At the r²SCAN level, InGa4P2Sb3 (R3m, No. 160) shows a cell volume V (hexagonal axes) of 793.4 Å³ and a number of formula units Z of 3.
According to r²SCAN, Sc4Co3Pd (P4/mmm, No. 123) has a cell volume V of 129.8 Å³ and a number of atoms in the cell of 8.
At the r²SCAN level, YH2F (P6/mmm, No. 191) shows a cell volume V of 55.49 Å³ and a number of atoms in the cell of 4.
At the r2SCAN+rVV10 level, cubic perovskite caesium lead triiodide shows a cell volume V of 246.4 Å³ and a number of atoms in the cell of 5.